Calculated properties

AsAl₃N₃Sb in No. 8 was studied in DFT (PBEsol), where its formation energy equals -0.64 eV per atom.

Within r2SCAN+rVV10, NaTl2CuTe2 in Ibam is found to have a formation energy of -0.40 eV per atom.

Within r2SCAN+U+rVV10, YCu₃CrTc₃O₁₂ in No. 148 is found to have a formation energy of -1.84 eV per atom.

ZnTiF₆ in No. 148 was studied in r2SCAN meta-GGA, where its formation energy equals -3.29 eV per atom.

Within optB86b-vdW, KBiTe in No. 166 is found to have a formation energy of -0.47 eV per atom.

Ba₃S₂Se in No. 164 was studied in MS-B86bl, where its formation energy equals -2.16 eV per atom.

SrAuZn₂Sn in No. 44 was studied in N12, where its formation energy equals -0.34 eV per atom.

La₄B₆O₁₅ in No. 15 was studied in r2SCAN meta-GGA, where its formation energy equals -3.18 eV per atom.

Within PET-OMat-S (machine-learned potential), In₃GaPAs₃ in No. 156 is found to have a formation energy of -0.24 eV per atom.

CsAuPuTe₃ in No. 11 was studied in r2SCAN+rVV10, where its formation energy equals -1.02 eV per atom.

Within r2SCAN meta-GGA, Hf18Cu24Si12B in Amm2 (no spin) is found to have a formation energy of -0.50 eV per atom.

Within r2SCAN+U, RbCoF3 in Pm-3m is found to have a formation energy of -2.68 eV per atom.

Within r2SCAN meta-GGA, AcBeGaO₄ in No. 82 is found to have a formation energy of -2.89 eV per atom.

Within r2SCAN meta-GGA, Na₂Tl₅Ag₃Mg₂Hg₂S₁₄ in No. 4 is found to have a formation energy of -0.55 eV per atom.

Within r2SCAN+rVV10, MgTlSb in No. 62 is found to have a formation energy of -0.31 eV per atom.

UMnGa₅ in No. 123 was studied in r2SCAN meta-GGA, where its formation energy equals -0.33 eV per atom.

SnPb₅SeTe₅ in No. 6 was studied in DFT (PBEsol), where its formation energy equals -0.38 eV per atom.

Within r2SCAN+U+rVV10, TiCO₃ in No. 147 is found to have a formation energy of -2.34 eV per atom.

Within HSE06 hybrid DFT, YSc₂In₃S₆ in No. 12 is found to have a formation energy of -1.50 eV per atom.

Bi₆O₈Te in No. 148 was studied in r2SCAN meta-GGA, where its formation energy equals -1.17 eV per atom.

Within PET-OMat-S (machine-learned potential), TiVCu in Cmmm is found to have a formation energy of 0.00 eV per atom.

Within r2SCAN+rVV10, V₂WTe₆ in No. 12 is found to have a formation energy of -0.27 eV per atom.

Within RPA@r2SCAN, PbCdSnSe₃ in No. 156 is found to have a formation energy of -0.55 eV per atom.

Rb₂AlGaSiGe in No. 8 was studied in HSE06 hybrid DFT, where its formation energy equals -0.11 eV per atom.